Calculated properties

We ran r2SCAN on MnFeRh4Ga2 [P4/mmm] and found that its total magnetization is 9.09 μB per formula unit.
When Fe2CoPt3Ni2 [Pmm2] is calculated with LDA (remark: another spin order may be lower), the total magnetization is 10.20 μB per formula unit.
When stannite-type Cu2HgSnTe4 is calculated with r²SCAN+rVV10, the total magnetization is 0.00 μB per formula unit.
We ran PBEsol on Mn2Pt3Ni2 [R3m] (remark: another spin order may be lower) and found that its total magnetization is 8.74 μB per formula unit.
We ran r2SCAN on Mn4Co2Ga2B [I4/mmm] and found that its total magnetization is 14.65 μB per formula unit.
We ran PBE on Tl4GeTe3 [I4/mcm] and found that its total magnetization is 0.00 μB per formula unit.
We ran r2SCAN on cubic AlSb and found that its total magnetization is 0.00 μB per formula unit.
We ran r2SCAN on Y3Co2In4 [P-6] and found that its total magnetization is 0.9 μB per formula unit.
When Cs4HfIn4SiP8 [I222] is calculated with PBEsol, the total magnetization is 0.00 μB per formula unit.
When Li2BeI4 [I-42m] is calculated with r²SCAN+rVV10, the total magnetization is 0.00 μB per formula unit.
When TiPt3Cu2 [Cmmm] is calculated with r2SCAN, the total magnetization is 0.00 μB per formula unit.
When La2FeTiSe6 [Fm-3m] is calculated with PBEsol (remark: doubtful; another spin order may be lower), the total magnetization is 2.08 μB per formula unit.